DFT results

* In2AlAs3 (I-4m2): r2SCAN+rVV10 (remark: without LO-TO splitting) highest zone-center phonon 352 cm⁻¹
* Ti$_3$Co$_2$ (110) (P4/mmm), 8.3 Å film: r²SCAN (remark: doubtful: two programs disagree under PBEsol) magnetic moment 0.12 μB per atom
* Ti$_2$Sn (P6$_3$/mmc), +3% uniaxial strain along [11-20], other dimensions held: PET-MAD-S 1.6 (machine-learned potential) energy relative to the unstrained cell 9.850 meV/atom, uniaxial stress, positive in tension 5.530 GPa
* AgGaTe$_2$ (11-20) (R3m), 11.1 Å film: r2SCAN+SOC surface ionization energy 4.92 eV